{"compound": "Ba2CeAg2S5", "space_group": "C2/m", "method": "a photodiode's simulation (drift-diffusion, with HSE06's gap and carriers and r²SCAN+rVV10's spectrum)", "remark": "for evenly absorbed light, since the calculation absorbs none", "photodiode cut-off frequency [GHz]": 0.076, "saturation current density J_sat [A/cm²]": 16.0}
{"compound": "tetragonal GeSe₂", "space_group": "No. 122", "method": "a photodiode's simulation (drift-diffusion, with HSE06's gap and AMSET on r²SCAN's bands)", "photodiode cut-off frequency [GHz]": 3.57, "bandwidth-efficiency product (BEP) [GHz]": 3.57, "saturation current density J_sat [A/cm²]": 269.4, "photodiode quantum efficiency (QE) at 213 nm [%]": 100}
{"compound": "Ag2InGaO4", "space_group": "C2/m", "system": "wavelength: 355, thickness: 2000, diameter: 80, bias: 5, gap: HSE06, bands: semilocal", "method": "a photodiode's simulation (drift-diffusion, with HSE06's gap and AMSET on r²SCAN's bands)", "photodiode cut-off frequency [GHz]": 4.21, "photodiode quantum efficiency (QE) at 355 nm [%]": 89, "bandwidth-efficiency product (BEP) [GHz]": 3.74, "saturation current density J_sat [A/cm²]": 520.6}
{"compound": "GeSiO4", "space_group": "I-4", "method": "a photodiode's simulation (drift-diffusion, with HSE06's gap and AMSET on r²SCAN's bands)", "remark": "for evenly absorbed light, since the calculation absorbs none", "photodiode cut-off frequency [GHz]": 0.11, "saturation current density J_sat [A/cm²]": 15.4}
{"compound": "LiBiSiS4", "space_group": "P4/nbm", "system": "wavelength: 355, thickness: 2000, diameter: 80, bias: 5, gap: HSE06, bands: semilocal", "method": "a photodiode's simulation (drift-diffusion, with HSE06's gap and AMSET on r²SCAN's bands)", "photodiode cut-off frequency [GHz]": 0.87, "photodiode quantum efficiency (QE) at 355 nm [%]": 100, "bandwidth-efficiency product (BEP) [GHz]": 0.87, "saturation current density J_sat [A/cm²]": 288.8}